At the r2SCAN+U level, LiMnVO4 (Cmcm) (temperature: 300) (remark: without scattering by spins) shows a lattice thermal conductivity along the most conductive direction at 300 K (BTE, r2SCAN+U) of 6.95 W/(m K), an orientation-averaged κph at 300 K with all elements monoisotopic (Boltzmann transport, r2SCAN with a Hubbard U correction) of 6.21 W/(m K), a κph,a (300 K, r2SCAN+U BTE) of 6.08 W/(m K), a κ_lat,b (300 K, BTE, r²SCAN+U) of 5.55 W/(m K) and a c-axis lattice thermal conductivity at 300 K from the Boltzmann transport equation with r2SCAN+U of 6.95 W/(m K).

At the r2SCAN+U level, Zn2NiO4 (P4122) (temperature: 300) shows a lattice thermal conductivity along the most conductive direction at 300 K (BTE, r2SCAN+U) of 15.74 W/(m K), an orientation-averaged κph at 300 K with all elements monoisotopic (Boltzmann transport, r2SCAN with a Hubbard U correction) of 14.70 W/(m K), a 4-phonon to total scattering rate ratio τ_4ph⁻¹/τ_tot⁻¹ for heat-carrying modes (phonon BTE, r2SCAN+U, 300 K) of 4.3 %, a MFP above which phonons contribute half of κL at 300 K from the Boltzmann transport equation with r²SCAN+U of 195.9 nm, a κph,a (300 K, r2SCAN+U BTE) of 13.78 W/(m K) and a κ_lat,b (300 K, BTE, r²SCAN+U) of 13.78 W/(m K).

At the r2SCAN+U level, tetragonal Cu₂ZnO₃ (I4̄m2, No. 119) (temperature: 300) (remark: without scattering by spins) shows a lattice thermal conductivity along the most conductive direction at 300 K (BTE, r2SCAN+U) of 37.37 W/(m K), an orientation-averaged κph at 300 K with all elements monoisotopic (Boltzmann transport, r2SCAN with a Hubbard U correction) of 28.96 W/(m K), a κph,a (300 K, r2SCAN+U BTE) of 37.37 W/(m K), a κ_lat,b (300 K, BTE, r²SCAN+U) of 37.37 W/(m K) and a c-axis lattice thermal conductivity at 300 K from the Boltzmann transport equation with r2SCAN+U of 8.60 W/(m K).

At the r2SCAN+U level, orthorhombic BiMnAuO₅ (Pbam, No. 55) (temperature: 300) (remark: without scattering by spins) shows a lattice thermal conductivity along the most conductive direction at 300 K (BTE, r2SCAN+U) of 5.41 W/(m K), an orientation-averaged κph at 300 K with all elements monoisotopic (Boltzmann transport, r2SCAN with a Hubbard U correction) of 4.32 W/(m K), a κph,a (300 K, r2SCAN+U BTE) of 2.59 W/(m K), a κ_lat,b (300 K, BTE, r²SCAN+U) of 4.89 W/(m K) and a c-axis lattice thermal conductivity at 300 K from the Boltzmann transport equation with r2SCAN+U of 5.41 W/(m K).